Calculated properties

Calculations on TiBeRbTe3 (#11) with r2SCAN+rVV10 yield a spontaneous magnetization of 0.064 T and a spin polarization ratio at the Fermi level of 100 %. With HSE06 with spin–orbit coupling, we obtain for hole carriers in ZnCdS2 (#33) a maximum power factor divided by relaxation time at 300 K with a Seebeck coefficient magnitude of at least 100 μV/K of 10 ×10¹⁰ W/(m K² s). Calculations on MgBa2F6 (#139) with r2SCAN yield a shear modulus μ of 37.3 GPa, a modulus of elasticity of 94.5 GPa, a Poisson's ratio (μ) of 0.27, a crystallographic density Dx of 5.14 g cm⁻³, a bulk modulus (K) of 66.8 GPa and a universal elastic anisotropy index of 0.24. With r2SCAN with HSE06 band edges, we obtain for the Al_Si defect in Zn2Si2As3P (#5) a transition level ε(0/−) measured from the VBM of 0.03 eV and a transition level ε(0/−) measured down from the CBM of 1.76 eV. With r2SCAN+U+rVV10, we obtain for InCuRbBr6 (#1) a magnitude of the Cu quadrupole coupling constant of 75.2 MHz, a highest pure quadrupole resonance frequency of copper of 39.2 MHz, an EFG Vzz (In) of 5.48 ×10²¹ V/m², an indium electric field gradient (EFG) asymmetry parameter of 0.90, a magnitude of the In quadrupole coupling constant of 102 MHz and a highest pure quadrupole resonance frequency of indium of 15.9 MHz. Calculations on Ta3TiGe2C2 (#156) with r2SCAN yield a ΔHf of -0.62 eV per atom. Calculations on Ca4Al6O12Te (I-43m) with a learned potential, quasi-harmonic to first order, on a structure that the potential relaxed and DFT didn't yield a mean linear thermal expansivity at 300 K calculated with a machine-learned force field (MLFF) of -0.6 ppm/K, a linear thermal expansivity α averaged over 300–1000 K with a machine-learned force field of 0.8 ppm/K, a MLIP-predicted mode-averaged Gruneisen parameter at T = 300 K of -0.090, an αV KT (300 K, ML potential) of -0.16 MPa/K, a linear thermal expansion coefficient along the a axis at 300 K from a machine-learning potential of -0.6 ppm/K and a coefficient of thermal expansion in the b direction at 300 K calculated with a machine learning interatomic potential of -0.6 ppm/K. With r2SCAN, we obtain for CuAu4In4 (I-42m) a ΔHf of -0.17 eV per atom. Calculations on GeSe (germanium monoselenide) (#166) (strained +2.4% in shear between [1-100] and [11-20]) with rVV10 yield a strain-induced change in total energy of 1.522 meV per atom and a τ_shear of 0.796 GPa. Calculations on the Li_Ca defect in beta-calcium metasilicate (#2) (atomic position 2i: 0.03, 0.25, 0.01) with r2SCAN with HSE06 band edges (remark: further charges may be stable) yield a zero-phonon line energy E_ZPL for capture of an electron by the defect with charge 0 of 4.64 eV, a dFC (electron capture, initial charge state 0) of 1.31 eV, a mean phonon energy of the q → q − 1 electron-capture transition with q = 0 of 69 meV, a lower limit of the Huang-Rhys parameter for electron capture at q = 0 of 18.9, a classical energy barrier to non-radiative electron capture by the defect in charge state 0 of 2.12 eV and a photoluminescence peak energy for radiative recombination of a conduction-band electron with the defect in charge state 0 of 3.33 eV. With r2SCAN+U, we obtain for MoNiO3 (#161) an energy of the lowest non-altermagnetic order relative to the lowest altermagnetic order of -5.8 meV per magnetic atom. With HSE06, we obtain for Mg_Al-V_Al in AlN (aluminum nitride) (remark: Mg_Al–v_Al can rearrange into a lower defect) a metastable transition level ε(+/0) measured from the VBM of 0.33 eV and a metastable transition level ε(+/0) measured down from the CBM of 5.27 eV. With r2SCAN, we obtain for Eu2YbTaO6 (C2/m) a spontaneous magnetization of 1.10 T and a spin polarization ratio at the Fermi level of 100 %. With r2SCAN, we obtain for AuV15 (#47) a 44 component of the elastic stiffness tensor in Voigt notation of 56.4 GPa, a 55 component of the elastic stiffness tensor in Voigt notation of 60.3 GPa and a 66 component of the elastic stiffness tensor in Voigt notation of 61.0 GPa. Calculations on the (100) surface of CdHg2Zn2Te5 (C2) (20.0 Å film) with AM05 yield a computed smallest direct gap of 0.771 eV. Calculations on Ru3NiTi4 (#47) with r2SCAN yield a 11 component of the elastic stiffness tensor in Voigt notation of 381 GPa, a 12 component of the elastic stiffness tensor in Voigt notation of 135 GPa, a 13 component of the elastic stiffness tensor in Voigt notation of 130 GPa, a 22 component of the elastic stiffness tensor in Voigt notation of 336 GPa, a 23 component of the elastic stiffness tensor in Voigt notation of 154 GPa and a 33 component of the elastic stiffness tensor in Voigt notation of 338 GPa. With r2SCAN+rVV10, we obtain for InCuI3Br (#1) an electron effective mass m* of 0.45 m_0. With PET-OMAD-S (machine-learned potential), we obtain for CdK2SiS4 (#121) a wavenumber of the lowest-lying optical phonon at the Brillouin zone centre (negative if imaginary) of 74.35 cm^-1. Calculations on Pt2MnSb (#139) with PBEsol+DMFT yield a largest lasting magnetic moment of any d shell in the paramagnetic regime of 3.680 μB and a largest instantaneous d-shell magnetic moment of 3.801 μB. With r2SCAN+U, we obtain for Li2FeS2O8 (#14) (300 K) a single-grain lattice thermal conductivity κl (a axis, 100 nm grain) of 2.3 W/m·K, a lattice thermal conductivity along the b axis within a single 100 nm grain of 1.8 W/m·K and a phonon thermal conductivity in the c direction inside one 100 nm grain of 2.2 W/m·K. With r2SCAN+rVV10, we obtain for Al2CuNi (#187) a (ρλ)_ab of 10.62 10⁻¹⁶ Ω m² and a ρλ product along [001] of 9.655 10⁻¹⁶ Ω m². Calculations on Al2SrS2Se2 (#66) with PBEsol yield a shear sound speed (polycrystalline) of 2.541 km/s and a Debye temperature ΘD from the average sound velocity of 289.1 K. With r2SCAN+rVV10, we obtain for AuHgKS2 (#13) an electron effective mass at 7° from [101] of 0.49 m_0, an electron effective mass at 2° from [10−1] of 0.69 m_0 and a conduction-band effective mass along b of 1.6 m_0. With r2SCAN, we obtain for Sn2AuPd6 (#12) a 4d-projected local density of states at the Fermi level per eV per palladium atom of 0.27, a 5d-projected local density of states at the Fermi level per eV per gold atom of 0.081, a 5s-projected local density of states at the Fermi level per eV per tin atom of 0.071 and a 5p-projected local density of states at the Fermi level per eV per tin atom of 0.39.